When CaAl2TiO6 (space group C2/c) is calculated with r2SCAN, the effective electron mass at 16° to the a* axis is 11 mₑ. When francisite-type ErCu3O2(SeO3)2Cl is calculated with r2SCAN (remark: 4f levels left out; 4f moments left out), the band-gap shift per unit pressure is -7.5 meV/GPa, the calculated V(dE_g/dV) is 0.73 eV, the calculated volume deformation potential of the minimum direct band gap is -1.24 eV, the logarithmic volume derivative of the magnetic moment is 0.07 and the bulk modulus −V(∂P/∂V) is 97.1 GPa. When Sr3O2Cl2 (space group C2/m) is calculated with r²SCAN+rVV10 shifted to the HSE06 gap, the direct optical absorption onset E_onset at 1 μm⁻¹ is 4.78 eV, the calculated blueshift of the absorption onset from the bandgap is 0.47 eV, the direct optical absorption onset E_onset at 10 μm⁻¹ is 5.72 eV, the direct contribution to the absorption coefficient at 589 nm is 0.00 per μm and the η_max of an ideal 0.5 μm thick solar cell (direct transitions only) is 0.0 %. We ran r²SCAN with HSE06 band edges on interstitial erbium (Er_i) in erbium pyrogermanate (Er2Ge2O7) (in the growth that favours it most) and found that its ΔE_f(q = +3) with the Fermi energy at the VBM is -5.67 eV and its ΔE_f(q = +1) with the Fermi energy at the VBM is 1.23 eV. When La2Cu5Ge3 (space group Ibam) is calculated with r2SCAN, the ħω_p is 3.10 eV, the rms band velocity at the Fermi level is 3.68 ×10⁵ m/s, the ρλ is 20.8 ×10⁻¹⁶ Ω m², the lowest plasma frequency ω_p is 3.03 eV, the maximum plasma energy ħω_p is 3.22 eV and the ρλ along the most favorable axis is 20.3 ×10⁻¹⁶ Ω m². We ran r²SCAN+rVV10 on Cu(IO3)2 (cupric iodate) (space group P2_1/m) and found that its Cu-projected spin moment magnitude from a calculation with spin-orbit coupling is 0.69 Bohr magnetons and its net spin magnetic moment including spin–orbit interaction is 1.00 μB per formula unit. When LaAl0.25Lu0.75O3/PbSnO3 on PbSnO3(001) is calculated with a dielectric-dependent hybrid+SOC, the calculated band gap E_g of the first layer is 6.376 eV and the calculated band gap E_g of the second layer is 3.003 eV. When Na2UHfN4 (space group P2/m) is calculated with r²SCAN shifted to the HSE06 gap, the long-wavelength limit of the optical refractive index n_∞ is 2.54, the optical dielectric constant is 6.45, the real part of the complex refractive index at 589 nm is 2.75, the zero-frequency electronic birefringence Δn(0) is 0.591, the birefringence at 589 nm is 0.734 and the direct optical absorption onset E_onset at 1 μm⁻¹ is 2.45 eV. We ran r2SCAN on LaZn2GeC (space group Cmcm) (+0.8% biaxial strain in the (001) plane) and found that its unit-cell parameter a is 3.982 Å, its b lattice parameter is 12.26 Å, its c-axis length is 7.248 Å, its mass density is 6.652 g/cc, its average nearest-neighbor distance ⟨d_NN⟩ is 2.249 Å and its d_min(C–first shell) is 1.970 Å. When HfV4Mo3 (space group P4/mmm) is calculated with optB88-vdW, the D(E) averaged from about 0.2 eV below to about 0.2 eV above E_F is 1.235 states/eV per atom. We ran r2SCAN on LaScIr4 (space group F-43m) and found that its L* is 86, its CIELAB a* is 3, its CIE b* is -3 and its metric chroma C*_ab is 4. When Cr3Si-type Mo3Al is calculated with revPBE, the mean atomic volume is 15.5 Å3/atom. We ran r2SCAN on Pd2Au3In2 (space group C2/m) and found that its C46 is 2.8 GPa. We ran r²SCAN with HSE06 band edges on S vacancy in Mg3HgS4 (space group P-43m) (in the growth that favours it most) (remark: further charges may be stable) and found that its defect formation energy at mid-gap is 2.42 eV. When SrV(AsO4)2 (11-1) (space group C2/m) (top layer O, then As, O and O, from the bulk band edges) is calculated with HSE06, the CBM depth below vacuum is 5.34 eV. When B19 MoPt is calculated with revPBE+D3, the formation energy from the elements is -0.35 eV/atom.